Cd2 Hg1 Se1 Te2 in Cmc2_1, #36, (010) face, top layer HgTe2Se, then 2 Cd, from the bulk band edges by HSE06 => conduction band minimum below the vacuum level 4.74 eV
Au1 Br3 Cl2 Rb6 in C2/m, #12 by HSE06 => theoretical band gap Eg 4.06 eV
MgCd2Se2S in Cmc21 by AMSET without the carriers' screening of phonons (r2SCAN's bands fitted to HSE06's, with spin-orbit coupling) => POP share of the total electron scattering rate at 900 K (pure crystal) 96 %, n-type power factor anisotropy at 900 K (AMSET, best-axis peak over worst-axis value at the same doping) 1.1, n-type PF_max at 900 K (AMSET, best axis) 4.1 μW/(cm K²), electrical conductivity at an electron concentration of 10¹⁹ cm⁻³ and 900 K (AMSET) 61 S/cm, electron drift mobility μ computed using AMSET at a carrier density of 10¹⁹ cm⁻³ and 900 K 38 cm²/(V s)
MnAuSn in F-43m, (111) surface, ending in Sn over Au by r²SCAN => work function 4.30 eV